Calculated properties

Calculations on hexagonal Y3Mg3RhGa2 [P-62m, no. 189] with DFT (r2SCAN) yield an imaginary part of the interband dielectric function at 0.5 eV of 53, an imaginary part of the interband dielectric function at 0.75 eV of 30, an imaginary part of the interband dielectric function at 1 eV of 31, an imaginary part of the interband dielectric function at 1.25 eV of 26, an imaginary part of the interband dielectric function at 1.5 eV of 17 and an imaginary part of the interband dielectric function at 2 eV of 22.

Calculations on orthorhombic CaPdSb [Pnma, no. 62] with DFT (r2SCAN) yield a calculated band gap in the presence of spin-orbit coupling of 0.00 eV.

With DFT (r2SCAN), we obtain for orthorhombic Th3SnC [Cmcm, no. 63] a worst-axis ρ0λ of 38.7 ×10⁻¹⁶ Ω m².

Calculations on tetragonal W3TiCN3 [P4mm, no. 99] with DFT (LDA) (remark: doubtful: it includes the strain energy of another functional's geometry) yield a ΔHf of -0.66 eV atom⁻¹.

With r2SCAN+rVV10, we obtain for a VB2(10-11)/Bi2Te2Se(0001) junction a minimum interfacial distance of 2.58 Å.

With r2SCAN+U shifted to the HSE06 gap, we obtain for tetragonal Ba2ZrVO6 [I4/mmm, no. 139] a n(E ⊥ c) at 589 nm of 2.21 and an index of refraction along c at a wavelength of 589 nm of 2.31.

With DFT (r2SCAN), we obtain for the Ag_Cd defect in stannite Cu2CdSiTe4 [I-42m, no. 121] (1 in 4) a unit-cell parameter a of 6.156 Å, a c of 11.74 Å, a ⟨d⟩ from the doped site to its 4 NNs of 2.775 Å and a relative change in mean atomic volume of -0.955 %.

With DFT (r2SCAN), we obtain for KInP2S7 [C2] an energy above hull (E_hull) of 0.0 meV per atom, a cohesive energy per atom of 3.43 eV atom⁻¹ and a density of 2.59 g cm⁻³. When KInP2S7 (phase not stated) is measured, the density is 2.686 g/cm³ (single crystal, calculated from X-ray cell).

Calculations on orthorhombic TbIr2B2 [Fddd, no. 70] with DFT (r2SCAN) yield a first-neighbor distance r(Ir–B) of 2.07 Å and a first-neighbor distance r(Tb–B) of 2.97 Å.

Calculations on tetragonal ScRhGa5 [P4/mmm, no. 123] with DFT (r2SCAN) yield an ωp (E ∥ a) of 5.6 eV and a ħω_p,c of 4.5 eV.

Calculations on monoclinic La3In3Ga [C2/m, no. 12] with DFT (r2SCAN) yield an In 5p PDOS per atom integrated over occupied states of 2.1, an indium 5p band centre (filled states only, Fermi level at zero) of -1.68 eV, a Ga 4s PDOS per atom integrated over occupied states of 1.1, a gallium 4s band centre (filled states only, Fermi level at zero) of -6.34 eV, a Ga 4p PDOS per atom integrated over occupied states of 2.2 and a gallium 4p band centre (filled states only, Fermi level at zero) of -2.46 eV.

Calculations on the (11-20) surface of Ba4PtO6 [R-3c] (ending in 2 Ba over 2 O, from the bulk band edges) with hybrid DFT (HSE06) yield a surface ionisation energy of 3.43 eV.